DFT results

Formula, Space group, Method, Result
hexagonal ZnTa3B8, "P6/mmm, #191", r²SCAN+SOC, cell volume 110.9 Å³; number of atoms in the cell 12
Ba3AsO, Pm-3m, r²SCAN, cell volume (5 atoms) 148.5 Å³
HfZr2AlN4, Pmm2, GGA-PBEsol, cell volume 87.83 Å³; number of atoms in the cell 8
tetragonal LuNbO4, "P-4m2, #115", GGA-PBE, cell volume 69.04 Å³; number of formula units Z 1; volume per atom 11.51 Å³
CsCl-type BeTi, -, revTPSS, cell volume (Z = 1) 24.70 Å³
Zr2Nb2Fe4AsP3, Pm, r²SCAN, cell volume 161.8 Å³; number of formula units Z 1
alpha-Ti3C2Si, -, GGA-PBEsol, cell volume (12 atoms) 141.2 Å³; volume per atom 11.77 Å³
cubic TlPaO3, "Pm-3m, #221", HSE, cell volume (5 atoms) 83.20 Å³; volume per atom 16.64 Å³
tetragonal CsKLi2Te2, "P4mm, #99", r²SCAN+D3(BJ), cell volume 194.9 Å³; number of atoms in the cell 6
cubic Ti3VC4, "Pm-3m, #221", r²SCAN, cell volume 78.40 Å³; number of atoms in the cell 8
orthorhombic Cd2BeTe3, "Cmc21, #36", HSE, cell volume (24 atoms) 726.5 Å³
GeAs4Te7, P-3m1, vdW-DF3-opt2, cell volume (12 atoms) 331.0 Å³
rhombohedral Ga3Al3B2Sb8, "R3m, #160", GGA-PBEsol, cell volume (hexagonal axes) 1249 Å³; number of atoms in the cell 48
tetragonal Tb2BiO2, "I4/mmm, #139", GGA-PBE, cell volume 210.2 Å³; number of atoms in the cell 10; volume per atom 21.02 Å³
tetragonal Co2CuSi2, "P4/mbm, #127", r²SCAN, cell volume (Z = 2) 110.3 Å³; volume per atom 11.03 Å³
Rb2SnBr2Cl4, I4/mmm, r²SCAN+rVV10, cell volume 534.2 Å³; number of atoms in the cell 18